TASK gives Sc5InN6 in Pmmm a hole mass (harmonic mean over directions) of 0.428 m_e.

MGGAC gives β-RbCuC2 (remark: doubtful) a hole mass (harmonic mean over directions) of 1.097 m_e.

OFR2 gives ordered Sc2Te1.5Se1.5 in C2 a hole mass (harmonic mean over directions) of 0.279 m_e.

TASK gives HfZr2S2Se4 in P3m1 a hole mass (harmonic mean over directions) of 0.331 m_e.

mBEEF gives BaScAuTe3 in P2_1/m a hole mass (harmonic mean over directions) of 0.362 m_e.

DFT (LDA) gives beta-BeO (+3% (100) biaxial strain) a hole mass (harmonic mean over directions) of 1.385 m_e.

OFR2 predicts that ordered Sn0.5Si0.5O2 in P4_122 (remark: doubtful) has a hole mass (harmonic mean over directions) of 3.031 m_e.

DFT-PBEsol predicts that NaGeBiTe3 in P3m1 (uniaxially strained by +2% along [0001], zero transverse strain) has a hole mass (harmonic mean over directions) of 0.407 m_e, an energy relative to the unstrained cell of 1.579 meV/atom and a uniaxial stress, positive in tension of 0.948 GPa.

DFT (r2SCAN) gives La6O6SeS2 in P-31m a hole mass (harmonic mean over directions) of 1.313 m_e, a shear modulus (Hill average) of 52.07 GPa, a Young's modulus (Hill average) of 133.6 GPa, an elastic constant C11 of 164.9 GPa and an elastic constant C12 of 74.03 GPa.

TASK gives Hf3Pt2NiSi3 in P3m1 a hole mass (harmonic mean over directions) of 0.555 m_e.

DFT-PBEsol gives In2ZnZrN4 in Pm a hole mass (harmonic mean over directions) of 0.368 m_e, a shear modulus (Hill average) of 48.56 GPa, a Young's modulus (Hill average) of 130.5 GPa, a Poisson's ratio (Hill average) of 0.344 and a longitudinal speed of sound in a polycrystal of 5.678 km/s.

DFT (r2SCAN) predicts that KSnSe2S in P-1 has a hole mass (harmonic mean over directions) of 1.465 m_e and a highest zone-centre vibration of the computed cell of 449.2 cm⁻¹.

DFT-PBEsol predicts that CdPbSSe in R3m has a hole mass (harmonic mean over directions) of 0.435 m_e, a shear modulus (Hill average) of 25.89 GPa, a Young's modulus (Hill average) of 68.79 GPa, an elastic constant C11 of 99.68 GPa and an elastic constant C12 of 50.03 GPa.

DFT (r2SCAN) gives CuAgB2S2Se2 in C2 a hole mass (harmonic mean over directions) of 0.811 m_e, a highest zone-centre vibration of the computed cell of 640.6 cm⁻¹ and an energy of mixing from CuBSSe and AgBSSe in the I212121 structure of 31.50 meV/atom.

DFT-PBEsol gives Sr2HgO3 in I4/mmm a hole mass (harmonic mean over directions) of 0.704 m_e, a shear modulus (Hill average) of 47.27 GPa, a Young's modulus (Hill average) of 122.1 GPa, an elastic constant C11 of 152.3 GPa, an elastic constant C12 of 64.91 GPa and an elastic constant C13 of 66.59 GPa.

rev-vdW-DF2 gives TiCl2 in Cm (remark: doubtful: it relaxed to a cell whose proportions differ from the given one's by over 8%) a hole mass (harmonic mean over directions) of 0.936 m_e.